Simulation summary

AlAg [P4/mmm, no. 123]
functional: EAM (force field)
ΔH_mix from the Fm-3m end members Al and Ag: -38.34 meV per atom